Computed values

[r²SCAN] V6CrGe [Amm2]: unit cell volume = 208.0 Å³, number of atoms in the cell = 16
[r²SCAN+U] Mg3Ni3MnO8 [R-3m]: unit cell volume (hexagonal axes, 45 atoms) = 437.4 Å³
[r²SCAN] TaCo5 [#65]: unit cell volume = 139.8 Å³, number of formula units Z = 2, volume per atom = 11.65 Å³
[LAK] Cs2Ga2SO3 [#166]: unit cell volume (hexagonal axes, Z = 3) = 541.3 Å³
[HSE06] V3W [#63]: unit cell volume = 219.8 Å³, number of formula units Z = 4
[HISS] CaPd2Pb [#71]: unit cell volume (Z = 2) = 160.2 Å³
[r²SCAN+rVV10] Cs4Sn2I7Br5 [#6]: unit cell volume = 723.4 Å³, number of formula units Z = 1
[PBEsol] β-manganese monoboride: unit cell volume = 64.64 Å³, number of formula units Z = 4, volume per atom = 8.080 Å³
[r²SCAN] ZrCuIn2 [#123]: unit cell volume = 77.53 Å³, number of formula units Z = 1
[PBEsol] ordered MnRu2Si0.5Ge0.5 [#123]: unit cell volume (8 atoms) = 102.0 Å³
[PBEsol] PbSiS4 [#82]: unit cell volume = 305.0 Å³, number of atoms in the cell = 12
[PBEsol] FeIr3Sn4 [#146] (remark: not the ground state): unit cell volume (hexagonal axes) = 405.8 Å³, number of atoms in the cell = 24
[Buckingham (force field)] brookite (titania): unit cell volume (Z = 8) = 253.6 Å³
[r²SCAN] ScNb4C4 [#87]: unit cell volume (18 atoms) = 229.1 Å³
[SevenNet-0 (machine-learned potential)] RbTlAu2I4 [#23]: unit cell volume = 733.5 Å³, number of atoms in the cell = 16
[PET-OMat-S (machine-learned potential)] MgHgSe2 [C2/c] (remark: doubtful: it relaxed to a cell whose proportions differ from the given one's by over 8%): unit cell volume (16 atoms) = 443.4 Å³, volume per atom = 27.71 Å³